Simulation summary

* AgO8PdS2 (P-1, #2): DFT-r2SCAN E(VB) − E(VB−1) in the spin channel of the valence-band maximum 0.35 eV
* BaF5W (C2/c, #15): r2SCAN+U ratio of bulk modulus to shear modulus 3.87, longitudinal wave speed c_L 3.77 km/s, v_t 1.65 km/s, Debye-averaged speed of sound 1.87 km/s, Debye temperature T_D 206 K, κ_min 0.54 W/mK
* AgAlCu (C2/m, #12): DFT-r2SCAN n(Cu 3d) per atom summed over filled states 9.8, mean energy of the filled copper 3d states measured from the Fermi level -3.53 eV, n(Ag 4d) per atom summed over filled states 9.8, mean energy of the filled silver 4d states measured from the Fermi level -5.47 eV, n(Al 3p) per atom summed over filled states 2.5, mean energy of the filled aluminum 3p states measured from the Fermi level -4.17 eV
* HfTe4 (P4/mcc, #124): DFT-r2SCAN c33 77.61 GPa, c44 15.00 GPa, polycrystalline Poisson's ratio ν (Hill average) 0.182, polycrystalline longitudinal elastic wave velocity v_l 2.935 km/s, aggregate shear-wave velocity V_S 1.830 km/s, elastic-constant Debye temperature T_D 188.3 K
* AgNOSi (Cmcm, #63): DFT-r2SCAN density of states within about 0.2 eV of the Fermi energy 0.320 states/eV per atom
* Cu2CdSiS4 (Pmn21), Mg on Cu's site: r2SCAN with HSE06 band edges (remark: further charges may be stable) charge-state transition level (0/+) referenced to the VBM 2.29 eV, charge-state transition level (0/+) under the CBM 0.04 eV
* zinc blende GaP, O–O defect pair (O_P–O_P): DFT-HSE06 (remark: the host may rearrange around O_P–O_P(0)) defect magnetic moment μ in the q = 0 state 0 μB
* Fe2IrLiO8Rh2(101) surface (P43212, #96): r2SCAN+U surface energy 1.60 J/m^2
* Ba2CuO2Se (P4/mmm, #123), absolute temperature 600 K: DFT-r2SCAN frequency below which phonons contribute 50% of κ_L 70 cm^-1, frequency below which phonons contribute 90% of κ_L 207 cm^-1
* CaGe2Pt(001) surface (Cmcm, #63), terminated by CaGe2 over Ge and, on the other side, terminated by Ge over CaPt2: DFT-r2SCAN mean surface excess energy per unit area 1.18 J/m^2, mean direction-averaged surface stress (tensile positive) 0.9 N/m
* O12Se3Te (P2, #3), shear strain of +1.5% between the [001] and [010] directions: DFT-PBEsol (remark: doubtful) mean high-frequency relative permittivity 5.055, orientationally averaged refractive index in the long-wavelength limit 2.248
* Al2B8Ba4Cl3NaO18 (P42nm, #102): DFT-r2SCAN formation enthalpy -2.92 eV per atom